With r2SCAN+U+rVV10, we obtain for NaNiAl3Cl12 (P21/c) a magnetisation μ_0M of 0.052 T.

With DFT-r2SCAN, we obtain for PdRhO4 (P21/c) a magnetisation μ_0M of 0.19 T and a spin polarization ratio at the Fermi level of -99 %.

With r2SCAN+rVV10, we obtain for tetragonal IrK2Br2Cl4 (No. 139) a magnetisation μ_0M of 0.049 T and a spin polarization ratio at the Fermi level of -99 %.

Calculations on monoclinic Am3Ga4LaO12 (No. 6) with DFT-r2SCAN yield a magnetisation μ_0M of 0.91 T.

Calculations on monoclinic Pt5Pd5Fe2 (No. 12) with DFT-r2SCAN yield a magnetisation μ_0M of 0.68 T and a spin polarization ratio at the Fermi level of -20 %.

With DFT-r2SCAN, we obtain for FeSi-type manganese monosilicide a magnetisation μ_0M of 1.00 T and a spin polarization ratio at the Fermi level of -67 %. Experiment gives MnSi (P213) a saturation magnetisation of 0.205 T (B20, bulk).

With DFT-r2SCAN, we obtain for monoclinic PbAg7F12 (No. 8) a magnetisation μ_0M of 0.11 T and a spin polarization ratio at the Fermi level of -100 %.

Calculations on VWO4 (Cmmm) with r2SCAN+U yield a magnetisation μ_0M of 0.53 T.